Calculated properties

At the r²SCAN level, W2Ti4Si3C3 (C2/c) shows an electrons per atom (filled shells, Ti 3d) of 2.9, a band centre from the Fermi level (filled shells, Ti 3d) of -2.95 eV, an electrons per atom (filled shells, W 5d) of 5.0, a band centre from the Fermi level (filled shells, W 5d) of -3.99 eV, an electrons per atom (filled shells, Si 3p) of 2.8 and a band centre from the Fermi level (filled shells, Si 3p) of -3.95 eV.
At the r²SCAN level, Ni15FeSb4 (P4/mmm) shows a net moment of 0.32 μB/atom.
According to GGA-PBEsol, tetragonal PtS (strained +2.25% in shear between [110] and [001]) (remark: without LO-TO splitting) has a top optical phonon of 476 cm-1.
At the r²SCAN level, Ag2CaSiSe4 (I222) shows a net moment of 0.00 μB/atom.
At the r²SCAN level, Sc3AsSe (P21/m) shows a root-mean-square Fermi velocity of 2.69 10⁵ m/s, a plasma frequency along a of 2.40 eV, a plasma frequency along b of 1.80 eV and a plasma frequency along c of 2.18 eV.
According to r²SCAN, YHfSn (P4/nmm) has a states at the Fermi level of 0.57 per eV per atom.
According to r²SCAN, Cu2La2O5 (P42/m) (at a temperature of 300 K) has a median free path (heat carriers) of 59 nm, a median speed (heat carriers) of 3.3 km/s and a median lifetime (heat carriers) of 16 ps.
According to HSE06, LaGa3O6 (C2/c) has a net moment of 0.00 μB/atom.
At the r²SCAN level, TaLaBa2O6 (Fm-3m) shows a mean Bader charge (Ba) of 1.60 e, a mean Bader charge (La) of 2.09 e, a mean Bader charge (Ta) of 3.01 e and a mean Bader charge (O) of -1.38 e.
According to r²SCAN shifted to the HSE06 gap, PbKIF2 (Cmcm) has a refractive index at 589 nm (along a) of 2.01, a refractive index at 589 nm (along b) of 1.93 and a refractive index at 589 nm (along c) of 1.98.
According to r²SCAN with HSE06 band edges, Ni on Zr's site in Zr3SiO8 (I-42m) (site 4d at 0 0.5 0.25) has a transition level above valence band (-1/-2) of 2.06 eV, a transition level below conduction band (-1/-2) of 3.59 eV, a transition level above valence band (-2/-3) of 5.36 eV and a transition level below conduction band (-2/-3) of 0.29 eV.
According to r²SCAN, TlGeRuO6 (P312) has an energy above hull of 7 meV/atom, a cohesive energy of 4.49 eV/atom, a density of 7.51 g/cm³ and a formation energy with spin-orbit coupling of -1.224 eV/atom.
At the r²SCAN level, Ga4RhNiSr2 (Amm2) shows an interband ε2 (3 eV) of 7.8 and an interband ε2 (5 eV) of 5.3.
According to HSE06, the Vac(N)-Be(B) complex in h-BN has a metastable transition level above valence band (+2/+1) of 0.26 eV and a metastable transition level below conduction band (+2/+1) of 5.29 eV.
According to r²SCAN+U+rVV10, Mn2KCl6 (C2/m) has a distance to the next valence band of its spin of 0.10 eV and a distance to the valence top of the other spin of 1.09 eV.
According to HSE06, LaSrS2F (P4/nmm) has a calculated least direct gap of 1.13 eV and a calculated band gap with spin-orbit coupling of 1.09 eV.